First-principles data

When ThHfN2Te (space group P21/m) is calculated with r²SCAN shifted to the HSE06 gap, the long-wavelength index of refraction is 2.78, the ε_∞ is 7.72, the n(589 nm) is 3.03, the birefringence in the long-wavelength limit is 0.180, the optical anisotropy Δn (589 nm) is 0.250 and the photon energy at which the direct absorption coefficient reaches 1 μm⁻¹ is 2.78 eV.